DFT results

Q: What does QSGW with the vertex give for PbFCl-type strontium fluorochloride?
A: The band gap by QSGW with the vertex is 9.60 eV and the least direct gap by QSGW with the vertex is 9.60 eV.

Task: estimate the r2SCAN result for MgLaSbO in P4/nmm, no. 129.
Answer: net magnetic moment 0.00 μB/atom

Task: estimate the r2SCAN result for TiWMoC2 in R3m.
Answer: lattice constant a 3.021 Å, lattice constant c 22.10 Å, density 10.03 g/cm³ and mean distance to the nearest neighbour 2.116 Å

Task: estimate the PET-OMat-S (machine-learned potential) result for MgGeN2 (magnesium germanium nitride) in R-3m, no. 166.
Answer: volume 9.7 Å³/atom